{"formula": "thorium rhodium hydride ThRhH3", "sg": "Pm-3m", "xc": "r²SCAN", "volume of the conventional unit cell [Å³]": 52.95, "number of atoms in the cell": 5, "volume per atom [Å³]": 10.59}
{"formula": "Ca3SSe2", "sg": "P-3m1", "xc": "MACE-MPA-0+D3(BJ) (machine-learned potential)", "volume of the unit cell (Z = 1) [Å³]": 147.0}